r2SCAN meta-GGA gives the strontium cobalt nitride SrCoN3 (C2/m, No. 12) a single-crystal elastic constant C46 of -1.8 GPa. r2SCAN meta-GGA predicts that intermetallic V2FeNi9 (P4/mmm, No. 123) has a Drude plasma energy ħΩ_p of 2.57 eV, a square root of the mean-square Fermi velocity of 2.05 ×10⁵ m/s, a resistivity–mean free path product (ρλ) of 18.7 ×10⁻¹⁶ Ω m², a smallest intraband plasma frequency of 2.07 eV, a largest principal value of ωp of 2.79 eV and a ρλ product along the best axis of 16.1 ×10⁻¹⁶ Ω m². r2SCAN + SOC gives the barium calcium manganese telluride BaCaMnTe3 (Cmcm, No. 63) a MAE/V of 0.097 MJ/m³ and a MAE of 0.12 meV per magnetic atom. r2SCAN meta-GGA predicts that InNbTeO5(TeO3) (Pca21, No. 29) has a one-dimensional r.m.s. amplitude of vibration of indium atoms at 0 K of 0.036 Å, a one-dimensional r.m.s. amplitude of vibration of niobium atoms at 0 K of 0.033 Å, a one-dimensional r.m.s. amplitude of vibration of tellurium atoms at 0 K of 0.033 Å and a one-dimensional r.m.s. amplitude of vibration of oxygen atoms at 0 K of 0.060 Å. optB88-vdW predicts that Sn substituting for As in LaAsO4 (I41/a) (1 in 4) has a net spin magnetisation per cell of 1 Bohr magnetons and a maximum spin magnetic moment on a single atom of 0.111 Bohr magnetons. r2SCAN with HSE06 band edges gives a N dopant on an O site in Y2WO6 (yttrium oxytungstate) (P212121, No. 19) (site 4a at 0.18 0.64 0.82, in the growth that favours it most) (remark: further charges may be stable) a formation energy with the Fermi level at midgap of 2.08 eV. r2SCAN meta-GGA predicts that Sc3WRu4 (R-3m) has a bulk modulus of 192 GPa. r2SCAN meta-GGA predicts that CsMoO2(PO4) (Fddd, No. 70) has a modulus of elasticity in shear of 26.6 GPa, an elastic modulus of 67.8 GPa, a Poisson coefficient of 0.28, a calculated density of 4.16 g/cm^3, a bulk modulus (K) of 49.4 GPa and an elastic anisotropy (universal index) of 0.40. OFR2 predicts that cubic Laves phase NbCr2 has a near-Fermi-level density of states (DOS, window half-width ≈ 0.2 eV) of 1.089 states/eV per atom. r2SCAN meta-GGA predicts that intermetallic Ta4WMn5 (P4/mmm, No. 123) has a worst-axis ρ0λ of 28.3 ×10⁻¹⁶ Ω m². r2SCAN meta-GGA gives the yttrium zirconium gallium nitride Y2Zr4Ga3N3 (C2/c, No. 15) a cell volume per atom of 17.0 Å3/atom. r2SCAN meta-GGA predicts that intermetallic LaPd2 (Cmcm, No. 63) has an Im ε_inter at ħω = 3 eV of 15 and an Im ε_inter at ħω = 5 eV of 9.5. HSE06 hybrid DFT gives Cd2SiO4 (cadmium orthosilicate) (Fddd, No. 70) a calculated band gap of 3.21 eV. r2SCAN meta-GGA predicts that Zn4Ga4Al (I4/mmm) has a cell volume per atom of 15.9 Å3/atom. r2SCAN meta-GGA predicts that juangodoyite Na2Cu(CO3)2(001) (top layer NaO, then CO) has a magnetic moment within the atomic spheres of the uppermost Cu atoms of 0.62 Bohr magnetons. r2SCAN meta-GGA predicts that the (101) surface plane of terbium cobalt germanide TbCoGe (Pnma, No. 62) has a work function φ of 2.99 eV.